1. La$_2$IrAuGa (P2$_1$/m): r2SCAN meta-GGA energy above the convex hull 73 meV per atom, E$_{coh}$ 5.06 eV atom⁻¹, electronic density of states at the Fermi level N(E$_F$) 0.80 per eV per atom, bare linear specific-heat coefficient γ$_b$ 9.40 mJ/(mol K²), density 10.09 g cm⁻³, formation energy with SOC -0.814 eV atom⁻¹
2. Ta$_2$V$_3$N$_5$ (P$\bar{6}$m2): PBEsol+DMFT electronic heat capacity coefficient 1.91 mJ/(mol K²)
3. PdGa$_2$Al (Cmcm): r2SCAN meta-GGA energy above the convex hull 106 meV per atom, E$_{coh}$ 3.70 eV atom⁻¹, electronic density of states at the Fermi level N(E$_F$) 0.22 per eV per atom, bare linear specific-heat coefficient γ$_b$ 2.12 mJ/(mol K²), density 6.95 g cm⁻³
4. 2H delafossite silver indium oxide (AgInO2): r2SCAN meta-GGA S$_{vib}$ at 50 K 14.4 J/(mol K), S$_{vib}$ at 100 K 36.8 J/(mol K), S$_{vib}$ at 200 K 74.8 J/(mol K), S$_{vib}$ at 298 K 105.2 J/(mol K), S$_{vib}$ at 600 K 167.6 J/(mol K), S$_{vib}$ at 1000 K 216.8 J/(mol K)
5. BaSrPd (Imma): r2SCAN meta-GGA energy above the convex hull 30 meV per atom, E$_{coh}$ 3.07 eV atom⁻¹, electronic density of states at the Fermi level N(E$_F$) 0.57 per eV per atom, bare linear specific-heat coefficient γ$_b$ 4.02 mJ/(mol K²), density 4.29 g cm⁻³
6. Ta2CrRu (P4/mmm): PBEsol+DMFT electronic heat capacity coefficient 4.036 mJ/(mol K²)
7. Fe$_2$Ir$_4$GaAl (P4/mmm): r2SCAN meta-GGA energy above the convex hull 10 meV per atom, E$_{coh}$ 6.01 eV atom⁻¹, electronic density of states at the Fermi level N(E$_F$) 0.52 per eV per atom, bare linear specific-heat coefficient γ$_b$ 9.76 mJ/(mol K²), density 14.91 g cm⁻³, formation energy with SOC -0.461 eV atom⁻¹
8. YB4 (P4/mbm): r2SCAN meta-GGA Cv (T = 50 K) 6.5 J/(mol K), Cv (T = 100 K) 21.0 J/(mol K), Cv (T = 200 K) 48.5 J/(mol K), Cv (T = 298 K) 71.5 J/(mol K), Cv (T = 600 K) 104.5 J/(mol K), Cv (T = 1000 K) 116.5 J/(mol K)
9. CaSb (P6$_3$/mmc): GGA-PBEsol entropy S at T = 298.15 K 82.04 J/(mol K)
10. HfPb2GeO8 (Cmm2): PET-OMAD-S (machine-learned potential) lowest optical phonon frequency at Γ (imaginary shown as negative) 66.84 cm-1, average linear CTE at 300 K 4.852 ppm/°C, Gruneisen gamma at 300 K 0.924, heat capacity at constant pressure (300 K) 237.7 J/(mol K), entropy S at T = 298.15 K 259.1 J/(mol K)
11. RhZnGe (P4/nmm): r2SCAN meta-GGA energy above the convex hull 121 meV per atom, E$_{coh}$ 3.90 eV atom⁻¹, electronic density of states at the Fermi level N(E$_F$) 0.33 per eV per atom, bare linear specific-heat coefficient γ$_b$ 2.37 mJ/(mol K²), density 9.02 g cm⁻³
12. Pd$_5$Sn (Cmme): r2SCAN meta-GGA energy above the convex hull 0.0 meV per atom, E$_{coh}$ 4.31 eV atom⁻¹, electronic density of states at the Fermi level N(E$_F$) 0.48 per eV per atom, bare linear specific-heat coefficient γ$_b$ 6.72 mJ/(mol K²), density 11.53 g cm⁻³, formation energy with SOC -0.350 eV atom⁻¹
13. In$_4$RhNiBa$_2$ (Amm2): r2SCAN meta-GGA energy above the convex hull 48 meV per atom, E$_{coh}$ 3.46 eV atom⁻¹, electronic density of states at the Fermi level N(E$_F$) 0.50 per eV per atom, bare linear specific-heat coefficient γ$_b$ 9.44 mJ/(mol K²), density 7.14 g cm⁻³
14. V$_8$CrMn$_2$ (C2/m): r2SCAN meta-GGA energy above the convex hull 48 meV per atom, E$_{coh}$ 4.34 eV atom⁻¹, electronic density of states at the Fermi level N(E$_F$) 1.06 per eV per atom, bare linear specific-heat coefficient γ$_b$ 27.4 mJ/(mol K²), density 6.69 g cm⁻³
15. Al-alloyed Cu$_2$Sb (Al site fraction 2/8 on the Sb sublattice): r2SCAN meta-GGA (remark: it fails the test of stability) volume change vs. the unreacted elements -8.55 %, formation enthalpy ΔH$_f$ 0.0232 eV/atom, ΔE vs. competing phases 0.090 eV/atom
16. Ti$_2$In$_2$N (C2/m): PBEsol+DMFT electronic heat capacity coefficient 8.000 mJ/(mol K²)